Computed values

formula & space group & case & theory & remark & result \\
\hline
CsOH & Pnma & holes & HSE06 + spin-orbit coupling & - & S (300 K, doping 1e+18 cm⁻³) 808 μV/K; S (300 K, doping 1e+19 cm⁻³) 609 μV/K; S (300 K, doping 1e+20 cm⁻³) 412 μV/K; S (300 K, doping 1e+21 cm⁻³) 224 μV/K \\
TmRh3C & Pm-3m & holes & r²SCAN + spin-orbit coupling & The undoped crystal's own electrons and holes change the coefficient by 10 μV/K or more up to 10²⁰ per cm³ at 300 K, up to 10²¹ at 600 K and up to 10²¹ at 900 K, and the second set's often at heavier doping and lower temperature too. Those values, of which some even have their sign reversed, hang on the overlap, and on giving electrons and holes the same relaxation time. r2SCAN can close a real gap. In the DFT code and without spin-orbit coupling, HSE06 gives these bands no gap & peak relaxation-time-normalized power factor at 300 K 10 ×10¹⁰ W/(m K² s); peak relaxation-time-normalized power factor at 600 K 16 ×10¹⁰ W/(m K² s); peak relaxation-time-normalized power factor at 900 K 19 ×10¹⁰ W/(m K² s) \\
NiAl (110) on a ThO2 (111) (fluorite structure) substrate & - & - & r²SCAN+rVV10 & this method failed a lab check: a work of adhesion's change between two substrates & work of interfacial separation per unit area 0.91 J/m2; work of adhesion (capped at twice the metal surface energy) 0.91 J/m2; wetting angle θ 123 degrees \\
Ge2 In1 Pt7 & I4/mmm & - & DFT (r2SCAN) & - & ratio of absorption cross-section to particle volume for a small sphere suspended in water at wavelengths of 400 to 700 nm 15 μm²/μm³; ratio of absorption cross-section to particle volume for a small sphere suspended in water at wavelengths of 700 to 1350 nm 4.4 μm²/μm³ \\